Simulation summary

Tl2TbYS4 (space group No. 10) | r²SCAN+rVV10 (remark: 4f levels left out) | hull distance 0.0 meV/atom | density 6.31 g/cm^3 | E_form (SOC) -1.702 eV per atom
RbLi6(BO3)2F (space group No. 62) | r2SCAN meta-GGA | hull distance 5 meV/atom | energy of cohesion 5.00 eV per atom | density 2.56 g/cm^3
Sr3PN (space group No. 221) | r²SCAN+rVV10 | hull distance 61 meV/atom | energy of cohesion 3.86 eV per atom | density 4.02 g/cm^3
CsFe2GeI8 (space group No. 1) | r²SCAN+U+rVV10 | hull distance 101 meV/atom | density 4.36 g/cm^3 | E_form (SOC) -0.514 eV per atom
TlNpTaO6 (space group No. 74) | r²SCAN+U | hull distance 58 meV/atom | density 7.72 g/cm^3
TlCeCoF6 (space group No. 163) | r²SCAN+U | hull distance 138 meV/atom | density 5.01 g/cm^3
Mn(AsF6)2 (space group No. 122) | r²SCAN+U | hull distance 0.0 meV/atom | density 3.34 g/cm^3
ordered Rb1.5Li1.5As (space group No. 166) | r²SCAN+rVV10 | hull distance 30 meV/atom | energy of cohesion 2.29 eV per atom | density 2.91 g/cm^3
Tl2CuCoO4 (space group No. 70) | r²SCAN+U+rVV10 (remark: One compound that might be among its lowest competing phases, Cu5Co19O32 (structure by analogy, space group R3m, with 56 atoms in its primitive cell), went uncalculated, so the energy above the hull may be too low) | hull distance 203 meV/atom
C20H22N4O6S2 (space group No. 2) | r²SCAN+rVV10 | hull distance 259 meV/atom | energy of cohesion 4.80 eV per atom | density 1.50 g/cm^3
KNa2TlCl4 (space group No. 10) | r²SCAN+rVV10 | hull distance 28 meV/atom | energy of cohesion 3.27 eV per atom | density 3.43 g/cm^3 | E_form (SOC) -1.899 eV per atom
Rb2AcNpO6 (space group No. 225) | r2SCAN meta-GGA | hull distance 14 meV/atom | energy of cohesion 5.45 eV per atom | density 6.69 g/cm^3 | E_form (SOC) -2.848 eV per atom
AgSCl5 (space group No. 74) | r²SCAN+rVV10 | hull distance 89 meV/atom | energy of cohesion 2.19 eV per atom | density 2.75 g/cm^3
AgCuInF6 (space group No. 15) | r2SCAN meta-GGA | hull distance 49 meV/atom | energy of cohesion 3.68 eV per atom | density 5.03 g/cm^3
AuS3Br (space group P1) | r²SCAN+rVV10 | hull distance 86 meV/atom | energy of cohesion 2.90 eV per atom | density 4.80 g/cm^3 | E_form (SOC) 0.018 eV per atom
CrOF (space group No. 59) | r²SCAN+U+rVV10 | hull distance 43 meV/atom | density 4.50 g/cm^3